Computed values

InAgCu2 (P4/mmm) | PBE+D4 | unit cell volume (4 atoms): 60.91 Å³ | volume per atom: 15.23 Å³
LaNaO2 (R-3m) | DFT-r2SCAN | conventional cell volume (hexagonal axes, Z = 3): 193.3 Å³
TiZnF6 (R-3) | DFT-r2SCAN | cell volume V (hexagonal axes, Z = 3): 310.1 Å³
CuNa2PS4 (I-4) | DFT-r2SCAN | unit cell volume (Z = 2): 334.7 Å³
Ta7HfC5 (R3m) | DFT-PBEsol | volume of the unit cell (hexagonal axes): 509.8 Å³ | number of atoms in the cell: 39 | volume per atom: 13.07 Å³
Al2CuAg (P-6m2) | EAM (force field) (remark: doubtful: it relaxed to a cell whose proportions differ from the given one's by over 8%) | unit-cell volume (Z = 1): 62.44 Å³
AlCoBi2O6 (R3) | MACE-MPA-0 (machine-learned potential) | conventional cell volume (hexagonal axes): 366.8 Å³ | number of atoms in the cell: 30
FeTa2Sc (P4/mmm) | SevenNet-l3i5 (machine-learned potential) | volume of the conventional unit cell (Z = 1): 70.29 Å³
stannite-type SnCdCu2S4 | SOGGA | cell volume: 327.7 Å³ | number of atoms in the cell: 16
ordered Sn0.5Ge0.5Se0.5Te0.5 (R3m) | DFT-PBEsol | volume of the unit cell (hexagonal axes, 12 atoms): 316.5 Å³
VY2AsO8 (I-4m2) | SevenNet-0+D3(BJ) (machine-learned potential) | unit cell volume (Z = 2): 323.1 Å³ | volume per atom: 13.46 Å³
ordered K0.5Rb0.5AlTe2 (P2/m) | DFT-PBEsol | conventional cell volume: 286.0 Å³ | number of atoms in the cell: 8